HSE gives monoclinic LiLaC2O6 [C2/c] an electronic permittivity of 2.89, a refractive index of 1.70, a birefringence of 0.146, a reflectance below the gap of 0.067 and an electronic polarisability of 10.5 Å³ per formula unit.
r2SCAN and r2SCAN+rVV10 gives inverse perovskite Ba3SiO an electronic permittivity of 13.8, an ionic permittivity of 20.7, a refractive index of 3.71, a birefringence of 0.019, a reflectance below the gap of 0.331 and an electronic polarisability of 29.4 Å³ per formula unit.
HSE gives tetragonal GaPtO4 [I4_1md] an electronic permittivity of 15.9, a refractive index of 3.99, a birefringence of 1.101, a reflectance below the gap of 0.359 and an electronic polarisability of 12.4 Å³ per formula unit.
r²SCAN predicts that orthorhombic Ag4BaSe3 [Cmcm] has an electronic permittivity of 9.49, a refractive index of 3.08, a birefringence of 0.355, a reflectance below the gap of 0.260, an electronic polarisability of 34.2 Å³ per formula unit and a highest polar longitudinal frequency of 196 cm-1.